Calculated properties

compound & symmetry & functional & bulk modulus B$_0$ [GPa] \\
\hline
Sc2ZrGaC & P4/mmm & r²SCAN & 120 \\
Sb$_2$Po$_2$Te & R-3m, #166 & r²SCAN+D4 & 34 \\